First-principles data

Compound, Symmetry, Theory, Remark, Result
tetragonal B5N2P2As, I-4m2, DFT-r2SCAN, -, unit cell volume (Z = 2) 192.8 Å³; volume per atom 9.638 Å³
ReMoSe4, Cmmm, DFT-PBEsol, -, volume of the conventional unit cell (12 atoms) 247.3 Å³
MgBi2O6, P-421m, DFT-r2SCAN, -, conventional cell volume (18 atoms) 235.9 Å³
AgBiSCl2, Cmcm, PET-OMat-S (machine-learned potential), -, volume of the conventional unit cell 503.0 Å³; number of atoms in the cell 20
tetragonal BaAu3Ge, I4mm, SevenNet-l3i5 (machine-learned potential), -, unit cell volume 243.9 Å³; number of atoms in the cell 10
monoclinic BaBiO3, C2/m, r2SCAN+rVV10, -, unit cell volume (20 atoms) 327.8 Å³
monoclinic Sn2Ge3Si, Cm, DFT-PBEsol, -, unit cell volume 310.4 Å³; number of atoms in the cell 12
monoclinic Mg2CoSe3, P2/m, r2SCAN+rVV10, -, unit cell volume 247.8 Å³; number of atoms in the cell 12; volume per atom 20.65 Å³
TiIrSi, Pnma, DFT-PBEsol, -, conventional cell volume 171.3 Å³; number of atoms in the cell 12; volume per atom 14.27 Å³
rhombohedral HgCd3In5Ga3S16, R3m, DFT-r2SCAN, -, cell volume V (hexagonal axes) 1860 Å³; number of formula units Z 3
cubic Li2WO4, Fd-3m, DFT-PBEsol, -, conventional cell volume (56 atoms) 600.6 Å³
monoclinic TaNbGe3As, Cm, SOGGA, -, unit cell volume (12 atoms) 205.0 Å³; volume per atom 17.09 Å³
trigonal Sn2HgSeTe2, P3m1, PET-OMat-S (machine-learned potential), -, cell volume 179.0 Å³; number of formula units Z 1
monoclinic CoRu5Sn6, C2/m, r2SCAN+rVV10, -, unit cell volume (24 atoms) 461.1 Å³; volume per atom 19.21 Å³
orthorhombic BiCu3O2(SeO3)2I, Pmmn, r2SCAN+rVV10, -, unit cell volume 451.2 Å³; number of atoms in the cell 30
tetragonal NaK2F3, I4/mmm, TM, -, cell volume (Z = 2) 200.1 Å³
Fe4Co4Ni5, I4/m, MEAM (force field), -, cell volume V 294.2 Å³; number of atoms in the cell 26
monoclinic CuMgScTe3, P21/m, r2SCAN+rVV10, -, conventional cell volume 302.0 Å³; number of atoms in the cell 12; volume per atom 25.17 Å³
Sc2GeTe, P3m1, DFT-PBEsol, -, volume of the conventional unit cell (8 atoms) 181.6 Å³
monoclinic In4SbS8, Cm, DFT-PBEsol, -, conventional cell volume (Z = 2) 640.4 Å³; volume per atom 24.63 Å³
cubic Ba2FeH6, Fm-3m, DFT-r2SCAN, -, cell volume V 483.6 Å³; number of formula units Z 4; volume per atom 13.43 Å³
tetragonal Cu2CdSiS4, I-42m, PET-OMat-S (machine-learned potential), -, cell volume 311.8 Å³; number of formula units Z 2
monoclinic Ca2WTeO8, P2/c, DFT-r2SCAN, -, conventional cell volume (Z = 2) 329.3 Å³
orthorhombic CuGe2P3, Imm2, DFT-r2SCAN, -, unit cell volume (Z = 2) 229.6 Å³
tetragonal RbEuBi, P4/nmm, r2SCAN+rVV10, -, volume of the unit cell (Z = 2) 268.6 Å³
rhombohedral GaScO3, R3, optB88-vdW, -, "unit cell volume (hexagonal axes, Z = 6) 340.5 Å³"
Nb2Sn3Te10, P-3m1, r2SCAN+rVV10, -, unit cell volume (15 atoms) 457.7 Å³
Zr2NbN2, P4/nmm, DFT-r2SCAN, -, volume of the conventional unit cell (Z = 2) 134.7 Å³; volume per atom 13.47 Å³
tetragonal CrMo2O6, P42/mnm, r2SCAN+U, -, unit-cell volume (18 atoms) 196.2 Å³
triclinic CuAgZnBr4, P1, DFT-PBEsol, -, conventional cell volume 188.1 Å³; number of formula units Z 1
monoclinic C13H10N4Se5, C2, r2SCAN+D3(BJ), "doubtful: the cells may differ in a second way, such as a distortion that only some of them made, so their differences needn't come from the stated change", unit cell volume (Z = 2) 798.3 Å³; volume per atom 12.47 Å³
monoclinic Mn6In3GaAl2, Cm, DFT-PBEsol, -, unit cell volume (24 atoms) 349.4 Å³; volume per atom 14.56 Å³